Simulation summary

PET-OMat-S (machine-learned potential) run on Si3Sb4 in P6_3/m, hexagonal finished: formation energy = 0.39 eV per atom